First-principles data

Within HSE, a carbon-on-oxygen substitution in alpha-PbO2-type GeO$_2$ (remark: further charges may be stable) is found to have an ε(4+/3+) − E$_v$ of 1.60 eV, an E$_c$ − ε(4+/3+) of 2.37 eV, an ε(3+/2+) − E$_v$ of 1.65 eV, an E$_c$ − ε(3+/2+) of 2.33 eV, an ε(2+/+) − E$_v$ of 1.93 eV and an E$_c$ − ε(2+/+) of 2.05 eV.

Within HSE, an aluminum-on-germanium substitution in LiGeBO$_4$ in I$\bar{4}$, No. 82 is found to have an ε(+/0) − E$_v$ of 0.20 eV, an E$_c$ − ε(+/0) of 6.59 eV, an ε(0/−) − E$_v$ of 1.41 eV and an E$_c$ − ε(0/−) of 5.37 eV.

Within r2SCAN with HSE06 band edges, a gallium-site vacancy in AgZn$_2$GaSe$_4$ in I$\bar{4}$2m, No. 121 (remark: further charges may be stable) is found to have an ε(+/0) − E$_v$ of 0.42 eV, an E$_c$ − ε(+/0) of 1.42 eV, an ε(0/−) − E$_v$ of 0.61 eV, an E$_c$ − ε(0/−) of 1.23 eV, an ε(2−/3−) − E$_v$ of 1.63 eV and an E$_c$ − ε(2−/3−) of 0.21 eV.

Sn on In's site in InAsS4 in I-4 was studied in r2SCAN+rVV10 with HSE06 band edges (remark: further charges may be stable), where its ε(+/−) − E$_v$ equals 1.95 eV and its E$_c$ − ε(+/−) equals 0.98 eV.

A chlorine-on-oxygen substitution in Cs$_3$Y(PO$_4$)$_2$ in P2$_1$, No. 4 (position 2a, x/a = 0.43, y/b = 0.32, z/c = 0.99) was studied in r2SCAN with HSE06 band edges, where its ε(+/−) − E$_v$ equals 3.85 eV and its E$_c$ − ε(+/−) equals 2.40 eV.

Within r2SCAN with HSE06 band edges, Co on Mg's site in Mg3Nb2O8 in Cmce (site 8e at 0.25 0.13 0.25) is found to have an ε(−/2−) − E$_v$ of 5.64 eV, an E$_c$ − ε(−/2−) of 0.47 eV, an ε(2−/3−) − E$_v$ of 6.09 eV and an E$_c$ − ε(2−/3−) of 0.02 eV.

Sc on Ca's site in CaSc2O4 in Cmcm was studied in r2SCAN with HSE06 band edges (remark: further charges may be stable), where its ε(+/0) − E$_v$ equals 4.46 eV and its E$_c$ − ε(+/0) equals 0.03 eV.

A hydrogen interstitial in BaWO$_4$-II was studied in HSE, where its ε(+/0) − E$_v$ equals 3.93 eV, its E$_c$ − ε(+/0) equals 1.20 eV, its ε(0/−) − E$_v$ equals 4.52 eV and its E$_c$ − ε(0/−) equals 0.61 eV.